DFT results

Q: What does DFT (PBEsol) give for BeMgCd2Te4 (space group P-42m)?
A: The cell volume V is 244.1 Å³ and the number of atoms in the cell is 8.

Task: estimate the DFT (PBE) result for HfZr2CN2 (space group C2/c).
Answer: cell volume V 295.0 Å³, number of atoms in the cell 24 and volume per atom 12.29 Å³

Task: estimate the DFT (r2SCAN) result for TiPtCu (space group I4mm).
Answer: cell volume V 86.22 Å³, number of formula units Z 2 and volume per atom 14.37 Å³

Task: estimate the r²SCAN+U result for KCrSn2O6 (space group Pm).
Answer: cell volume V 316.8 Å³, number of atoms in the cell 20 and volume per atom 15.84 Å³

Q: What does DFT (r2SCAN) give for CsBa2LuPa2O9 (space group P-3m1)?
A: The cell volume V (Z = 1) is 254.1 Å³.

Q: What does DFT (r2SCAN) give for Mg2PdAg (space group P4/mmm)?
A: The cell volume V is 67.56 Å³ and the number of atoms in the cell is 4.

Q: What does r²SCAN+rVV10 give for SrLa2HfO6 (space group R-3)?
A: The cell volume V (hexagonal axes, Z = 3) is 469.0 Å³.

Task: estimate the PET-MAD-S 1.6+D3(BJ) (machine-learned potential) result for demicheleite-(Cl) (BiSCl) (space group Pnma).
Answer: cell volume V (Z = 4) 309.0 Å³

Q: What does DFT (PBEsol) give for TiIrCdAl (space group F-43m)?
A: The cell volume V is 248.2 Å³ and the number of atoms in the cell is 16.

Q: What does MACE-MPA-0 (machine-learned potential) give for KMnF4 (potassium tetrafluoromanganate(III)) (space group P2_1/c)?
A: The cell volume V (Z = 4) is 373.9 Å³ and the volume per atom is 15.58 Å³.

Q: What does DFT (PBE) give for RuCoPtSi6 (space group P3m1)?
A: The cell volume V (Z = 1) is 132.6 Å³ and the volume per atom is 14.73 Å³.

Task: estimate the DFT (r2SCAN) result for GaAs (gallium arsenide).
Answer: cell volume V (8 atoms) 182.0 Å³

Q: What does r²SCAN+SOC give for HfTi4W (space group Cmmm)?
A: The cell volume V (Z = 2) is 214.9 Å³.

Task: estimate the SevenNet-0 (machine-learned potential) result for Sn7STe6 (space group R-3m).
Answer: cell volume V (hexagonal axes, Z = 3) 1333 Å³

Task: estimate the MACE-MPA-0 (machine-learned potential) result for NiBi3 (space group Pnma).
Answer: cell volume V (16 atoms) 435.5 Å³

Q: What does r²SCAN+rVV10 give for CsCaTbBr6 (space group P-31c)?
A: The cell volume V is 724.3 Å³, the number of formula units Z is 2 and the volume per atom is 40.24 Å³.